DFT results

At the GW (G0W0 from r2SCAN) level, ordered Hg$_{0.4}$Cd$_{0.4}$Zn$_{0.2}$Te in I$\bar{4}$m2, #119 shows a calculated E$_g$ (direct) of 0.89 eV, a renormalisation factor Z at the valence-band maximum of 0.73, a renormalisation factor Z at the conduction-band minimum of 0.75, a calculated band gap with SOC of 0.65 eV and a calculated min. direct gap (incl. SOC) of 0.65 eV.
At the HSE level, C$_4$H$_5$GdN$_2$O$_7$S in P2$_1$/c, #14 shows a calculated E$_g$ (direct) of 4.82 eV.